Simulation summary

Mn4ZrFe5 (P4/mmm), at 6 GPa by optB88-vdW => calculated band gap 0.0 eV